compound & space group & lab value & method & result \\
\hline
rhombohedral KNbO₃ & - & KNbO3 (Amm2): refractive index 2.33 (at 633 nm) & HSE06+BSE & binding energy of the lowest direct exciton 0.577 eV; energy of the lowest bright exciton 4.055 eV; refractive index at 589 nm with excitons 2.339 \\
TaRu₂Te₆ & C2/m & - & r2SCAN+rVV10 & electrons per atom (filled shells, Ru 4d) 7.4; band centre from the Fermi level (filled shells, Ru 4d) -2.70 eV; electrons per atom (filled shells, Ta 5d) 4.1; band centre from the Fermi level (filled shells, Ta 5d) -2.95 eV; electrons per atom (filled shells, Te 5s) 1.8; band centre from the Fermi level (filled shells, Te 5s) -11.75 eV \\
Mg₆V₂O₉ & P3̄1m & - & r2SCAN+U & calculated band gap 1.1 eV \\
HfZrBiP & P6₃mc & - & r2SCAN meta-GGA & field gradient Vzz (Hf) -4.08 ×10²¹ V/m²; field gradient's asymmetry (Hf) 0.00; quadrupole coupling size (Hf) 332 MHz; highest NQR line (Hf) 71.2 MHz; field gradient Vzz (Zr) -1.27 ×10²¹ V/m²; field gradient's asymmetry (Zr) 0.00 \\